Computed values

Compound & Symmetry & Functional & Reflectance at 450 nm [%] & Reflectance at 550 nm [%] & Reflectance at 633 nm [%] & Reflectance at 650 nm [%] \\
\hline
Mg$_3$Pt$_3$Ga$_2$ & #193 & DFT-r2SCAN & 62 & 69 & 78 & 79 \\
BaLa$_2$Ta$_2$N$_6$ & #139 & DFT-r2SCAN & 28 & 28 & 27 & 27 \\